| crystal | symmetry | method | intraband plasma frequency [eV] | root mean square (RMS) electron velocity on the Fermi surface [×10⁵ m/s] | ρλ [×10⁻¹⁶ Ω m²] | smallest intraband plasma frequency [eV] | maximum Drude plasma frequency [eV] | ρ × λ (best axis) [×10⁻¹⁶ Ω m²] |
|---|---|---|---|---|---|---|---|---|
| tetragonal Nb8 Ta1 | I4/mmm, tetragonal | r²SCAN | 7.82 | 5.54 | 4.80 | 7.53 | 8.37 | 4.14 |
| hexagonal Co2 S6 Ta9 | P-62m, hexagonal | r²SCAN | 1.16 | 1.58 | 63.3 | 0.95 | 1.49 | 38.3 |
| orthorhombic Ga1 La2 Pd3 | Fmmm, orthorhombic | r²SCAN | 3.32 | 3.91 | 19.0 | 2.97 | 3.67 | 14.8 |
| NbAl | P4/mmm | r²SCAN | 5.89 | 6.52 | 10.1 | 5.37 | 6.81 | 8.17 |
| Ba4IrAuI2 | P2/m | r²SCAN+rVV10 | 2.68 | 3.95 | 28.6 | 1.69 | 3.17 | 21.9 |
| orthorhombic La3 Pt2 Sn3 | Cmcm, orthorhombic | r²SCAN | 2.43 | 4.24 | 37.2 | 1.77 | 2.91 | 27.9 |
| orthorhombic C2 Si1 Zr4 | Cmcm, orthorhombic | r²SCAN | 3.19 | 3.74 | 19.1 | 2.76 | 3.73 | 14.2 |
| SbTe | Imm2 | r²SCAN+rVV10 | 0.69 | 4.64 | 519 | 0.17 | 0.88 | 326 |
| tetragonal In2 La1 Sr1 | P4/mmm, tetragonal | r²SCAN | 3.65 | 5.03 | 20.6 | 3.29 | 4.27 | 16.4 |
| tetragonal Cu4 Zr3 | I4/mmm, tetragonal | r²SCAN | 3.91 | 5.09 | 17.0 | 2.58 | 4.43 | 13.4 |
| SrSc4Au5 | P4/mmm | r²SCAN | 4.39 | 4.95 | 13.6 | 2.51 | 5.07 | 10.5 |
| tetragonal Ca1 O4 Pd2 | I4₁/a, tetragonal | r²SCAN | 2.57 | 2.44 | 20.0 | 1.74 | 2.90 | 16.8 |